SnTaSe4 (C2/m, monoclinic) by r2SCAN+rVV10 => layer spacing in the crystal 6.05 Å, shortest contact between layers 3.59 Å